Q: What does DFT-HSE06 give for Rb2MnFeBr6 (C2/m)?
A: The theoretical least direct gap is 3.42 eV.

Q: What does DFT-HSE06 give for Ca5(PO4)3Cl (P63/m)?
A: The theoretical least direct gap is 7.32 eV and the theoretical band gap with spin-orbit coupling is 7.17 eV.

Task: estimate the DFT-r2SCAN result for rubidium plutonium fluoride (Rb2PuF7) (C2/c, No. 15).
Answer: theoretical least direct gap 1.44 eV and theoretical band gap with spin-orbit coupling 1.15 eV

Task: estimate the r²SCAN+rVV10 result for C14H9CuNO5 (P21).
Answer: theoretical least direct gap 2.32 eV

Task: estimate the DFT-r2SCAN result for thallium strontium fluoride (Tl2SrF8) (C2/m, No. 12).
Answer: theoretical least direct gap 2.97 eV and theoretical band gap with spin-orbit coupling 2.97 eV

Task: estimate the DFT-HSE06 result for samarium nickel antimonide (SmNiSb) (F-43m, No. 216) (remark: 4f levels left out).
Answer: theoretical least direct gap 1.53 eV, theoretical band gap with spin-orbit coupling 0.49 eV and theoretical least direct gap with spin-orbit coupling 1.43 eV

Q: What does DFT-HSE06 give for Ge(SO4)2·2H2O (P2_1/c, No. 14)?
A: The theoretical least direct gap is 6.50 eV and the theoretical band gap with spin-orbit coupling is 6.45 eV.

Q: What does r²SCAN+U+rVV10 give for cesium titanium bromide (CsTi2Br7) (P2_1/m, No. 11)?
A: The theoretical least direct gap is 1.89 eV.